Compound	Symmetry	Case	Method	Frequency of the lowest Γ-point optical mode (negative values denote imaginary frequencies) [cm-1]
tetragonal MgGa$_2$Ge	P4/mmm	-	DFT (PBEsol)	66.10
trigonal Sc$_3$Zn$_2$Ga	P$\bar{3}$m1	-0.8% biaxial strain parallel to (0001)	PET-OMat-S (machine-learned potential)	100.7